Computed values

Crystal, Symmetry, Method, Remark, Result, observed
Ge1 S1, P4₂/mnm, r2SCAN meta-GGA, -, E_above_hull 146 meV per atom; atomization energy per atom 3.57 eV per atom; density 4.17 g/cm³, "Ge1 S1 (Pnma): cohesive energy = 715 kJ/mol (heats of formation); Ge1 S1 (amorphous): density = 3.31 g/cm³ (red-brown form, specific gravity)"
Ba1 Bi1 In1 O6 Sr1, P4₂/nnm, r2SCAN meta-GGA, -, E_above_hull 13 meV per atom; atomization energy per atom 4.69 eV per atom; density 7.27 g/cm³; SOC-corrected formation energy -2.086 eV per atom, -
Ni1 O8 Pu2, C2/m, r2SCAN meta-GGA, -, E_above_hull 176 meV per atom; atomization energy per atom 5.10 eV per atom; density 8.32 g/cm³; SOC-corrected formation energy -2.102 eV per atom, -
Nd4 O4 Se3, Amm2, r2SCAN meta-GGA, 4f levels left out, E_above_hull 0.0 meV per atom; density 6.60 g/cm³, density = 6.86 g/cm³ (X-ray density)